Calculated properties

Crystal & Case & Functional & Remark & Height between the outermost atoms [Å] & Distance from a replaced site to the nearest atom of the rest of the film [Å] \\
\hline
PdRh & thin (0001)-oriented layer, about 9 Å thick ({0001} on the underlying hexagonal axes), with Au for the outermost Pd & DFT (PBEsol) & doubtful & 6.981 & 2.894 \\